Simulation summary

Task: estimate the r²SCAN result for cubic Ra₂ScUO₆ [Fm3̄m, no. 225].
Answer: total magnetization per formula unit 0.00 Bohr magnetons

Task: estimate the r²SCAN0 result for Mg15BeO16 [P42/nmc].
Answer: total magnetization per formula unit 0.00 Bohr magnetons

Q: What does PBEsol+SOC give for TiAuZn [P4mm]?
A: The total magnetization per formula unit is 0.3 Bohr magnetons.

Task: estimate the r²SCAN result for orthorhombic Ti₅MoFe₆ [Immm, no. 71] (remark: doubtful; another spin order may be lower).
Answer: total magnetization per formula unit 2.19 Bohr magnetons

Q: What does GGA-PBE give for tetragonal MnFePdNi₅ [P4/mmm, no. 123] (remark: doubtful; another spin order may be lower)?
A: The total magnetization per formula unit is 10.01 Bohr magnetons.

Task: estimate the WC result for tetragonal FeCo₂Ni [P4/mmm, no. 123].
Answer: total magnetization per formula unit 6.36 Bohr magnetons

Q: What does rev-vdW-DF2 give for trigonal VSnSe₂S₂ [P3m1, no. 156] (remark: another spin order may be lower)?
A: The total magnetization per formula unit is 1.04 Bohr magnetons.

Task: estimate the GGA-PBEsol result for rhombohedral LiTbSe₂ [R3̄m, no. 166] (remark: other calculations of this phase find no net moment).
Answer: total magnetization per formula unit 6.0 Bohr magnetons